{"formula": "ZnSiP", "sg": "C2/m", "case": "at 300 K", "xc": "r2SCAN", "κ_L,a [W/(m K)]": 17, "κ_ph ∥ b [W/(m K)]": 21, "lattice thermal conductivity along [001] [W/(m K)]": 4.1}
{"formula": "LaSi3N5", "sg": "P212121", "observed": "Young's modulus = 246 GPa (ceramic), Poisson's ratio = 0.238 (ceramic)", "xc": "r2SCAN", "G [GPa]": 102, "Young's modulus [GPa]": 257, "Poisson's ratio": 0.26, "density [g/cm^3]": 4.56, "inverse volume compressibility [GPa]": 174, "universal anisotropy index A^U": 0.26}
{"formula": "monoclinic AcCuSeS", "sg": "P2_1/c", "xc": "r2SCAN", "3d-projected electron count per Cu site in the occupied bands": 9.8, "occupied Cu 3d band center relative to the valence band maximum [eV]": -1.88, "6d-projected electron count per Ac site in the occupied bands": 1.9, "5f-projected electron count per Ac site in the occupied bands": 0.5, "occupied Ac 5f band center relative to the valence band maximum [eV]": -2.56, "4p-projected electron count per Se site in the occupied bands": 4.7}
{"formula": "SrAlTaO5", "sg": "C2/c", "xc": "r2SCAN", "density [g/cm^3]": 5.87, "energy relative to competing phases [meV atom⁻¹]": 9, "E_coh [eV atom⁻¹]": 6.76}
{"formula": "monoclinic MnNi2Pd6", "sg": "C2/m", "xc": "r2SCAN", "D(E_F) [per eV per atom]": 0.55}
{"formula": "trigonal AlGa3N2As2", "sg": "P3m1", "xc": "LDA", "computed energy gap [eV]": 0.00}
{"formula": "Y2SiO5", "sg": "P21/c", "case": "Al on Si's site", "xc": "HSE06", "charge-state transition level (0/−) referenced to the VBM [eV]": 1.13, "charge-state transition level (0/−) under the CBM [eV]": 5.39}
{"formula": "tetragonal Ti2TaAu", "sg": "P4/mmm", "xc": "r2SCAN", "ε″ (interband, 0.5 eV)": 58, "ε″ (interband, 0.75 eV)": 42, "ε″ (interband, 1 eV)": 43, "ε″ (interband, 1.25 eV)": 26, "ε″ (interband, 1.5 eV)": 23, "ε″ (interband, 2 eV)": 19}